Q: What does DFT-r2SCAN give for HgZrF6 [#225]?
A: The calculated band gap is 4.54 eV.

Task: estimate the AM05 result for TaAl2 [#181].
Answer: calculated band gap 0.00 eV

Q: What does DFT-r2SCAN give for Sr4PbCeO8 [#10]?
A: The calculated band gap is 2.13 eV.

Q: What does DFT-PBEsol give for the Fe3Ir(0001) surface [#166] (5.1 Å thick layer)?
A: The calculated band gap is 0.00 eV.

Task: estimate the DFT (LDA) result for Heusler TiCo2Si.
Answer: calculated band gap 0.00 eV

Task: estimate the an optimally tuned hybrid result for Sc3BO6 [#36].
Answer: calculated band gap 6.58 eV

Q: What does HISS give for TiGeO4 [#119] (-1.2% equibiaxial strain in (110))?
A: The calculated band gap is 4.93 eV.

Q: What does DFT-HSE06 give for HfSeTe [#156]?
A: The calculated band gap is 0.29 eV.

Q: What does DD-RSH-CAM give for MgZrTeO6 [#149] ((11-20) in-plane biaxial strain of +3%, no out-of-plane cell relaxation)?
A: The calculated band gap is 5.81 eV.

Task: estimate the DFT-HSE06 result for Ca2HfZrP4 [#10].
Answer: calculated band gap 0.00 eV

Q: What does PBEsol+DMFT give for TiCo [Pm-3m]?
A: The calculated band gap is 0.00 eV.
Experiment gives it a band gap of 0 eV (a metal, no gap).

Q: What does DFT-HSE06 give for NiTeSe [Pmn21]?
A: The calculated band gap is 0.75 eV.

Q: What does DFT-HSE06 give for LaScAu2Ga2 [#12]?
A: The calculated band gap is 0.00 eV.

Q: What does r2SCAN+rVV10 give for Tl3Bi3PaSe8 [R-3m]?
A: The calculated band gap is 0.12 eV.

Q: What does DFT-HSE06 give for Y2NOCl [#156]?
A: The calculated band gap is 4.02 eV.

Q: What does WC give for Zn3Tl2Se6 [#146]?
A: The calculated band gap is 0.00 eV.